Calculated properties

[DFT-PBEsol] Ag2 Au2 La1 Li3 [C2/m]: unit cell volume = 296.1 Å³, number of formula units Z = 2, volume per atom = 18.50 Å³
[DFT (LDA)] Mo1 Ni3 [P6_3/mmc]: unit cell volume (8 atoms) = 89.43 Å³
[DFT-PBEsol] Al1 Mg2 Rh1 [F-43m]: volume of the conventional unit cell = 251.5 Å³, number of atoms in the cell = 16, volume per atom = 15.72 Å³
[SevenNet-l3i5 (machine-learned potential)] O6 Sn1 Ti2 [P-31m]: unit-cell volume = 100.3 Å³, number of atoms in the cell = 9
[vdW-DF-cx] Mg1 O4 Zn3 [Cmmm]: unit cell volume = 156.6 Å³, number of formula units Z = 2
[DFT-r2SCAN] Al3 Co1 Pt2 [P4/mmm]: unit-cell volume (6 atoms) = 80.03 Å³
[revTPSS] Co7 Fe1 [Im-3m]: conventional cell volume = 171.5 Å³, number of atoms in the cell = 16
[DFT-r2SCAN] Pt3 Sc5 [P6_3/mcm]: conventional cell volume (Z = 2) = 310.1 Å³
[SevenNet-0 (machine-learned potential)] Sn3PbS4 [Pm-3m]: unit cell volume (Z = 1) = 203.8 Å³
[DFT-r2SCAN] Ba1 N8 Si6 [Imm2]: cell volume V (30 atoms) = 359.4 Å³
[SevenNet-l3i5 (machine-learned potential)] Ge1 Si3 Ti2 [C2]: unit-cell volume = 174.9 Å³, number of formula units Z = 2
[DFT-PBEsol] D03 Mg3Tb: conventional cell volume = 384.0 Å³, number of atoms in the cell = 16
[r2SCAN+rVV10] In1 Rb3 Sb2 [Ibam]: unit-cell volume = 1019 Å³, number of atoms in the cell = 24
[DFT-HSE06] Cl6 Cs1 Hg1 Sb1 [P312]: unit cell volume (Z = 1) = 329.0 Å³, volume per atom = 36.56 Å³
[CHGNet 0.3.0 (machine-learned potential)] Fe3 O6 Te1 [R3]: unit cell volume (hexagonal axes) = 353.2 Å³, number of formula units Z = 3, volume per atom = 11.77 Å³
[DFT-PBEsol] Ag3 Ge1 [P6_3/mmc]: conventional cell volume (Z = 2) = 134.2 Å³
[r2SCAN+D4] (NO)(BrF6) [R3]: conventional cell volume (hexagonal axes) = 393.9 Å³, number of atoms in the cell = 27
[DFT-r2SCAN] C3 Ga3 Ti4 Y2 [C2/c]: cell volume V = 726.7 Å³, number of atoms in the cell = 48
[PBEsol+SOC] Cd1 Mg1 S2 [P4/mmm]: cell volume (4 atoms) = 75.03 Å³, volume per atom = 18.76 Å³
[PET-MAD-S 1.6 (machine-learned potential)] Cu1 Mg1 Y1 Zn1 [F-43m]: cell volume (16 atoms) = 303.0 Å³
[rigid-ion Morse (force field)] CaCoO2 [P4/mmm] (remark: doubtful: it relaxed to a cell whose proportions differ from the given one's by over 8%): cell volume V = 48.79 Å³, number of atoms in the cell = 4
[DFT-PBE] Al2 N1 P1 [Pmc2_1]: cell volume V (Z = 2) = 120.0 Å³
[DFT-r2SCAN] Co6 Ge6 Ti1 [P6/mmm]: unit cell volume = 163.5 Å³, number of formula units Z = 1, volume per atom = 12.58 Å³
[DFT-r2SCAN] C2 Tc3 W1 [P-6m2]: unit cell volume (6 atoms) = 69.36 Å³